DFT results

formula & space group & method & result \\
\hline
Al1 O3 Ti1 & #62 & PBEsol & cell volume (20 atoms) 179.3 Å³ \\
monoclinic AuCl$_{3}$ & P2$_{1}$/c & rev-vdW-DF2 & cell volume (16 atoms) 414.7 Å³ \\
AgAl & P2/m & r²SCAN & cell volume 98.45 Å³; number of atoms in the cell 6 \\
SrHg2Al2 & Fmmm & PET-OMAD-S (machine-learned potential) & cell volume (20 atoms) 457.3 Å³; volume per atom 22.86 Å³ \\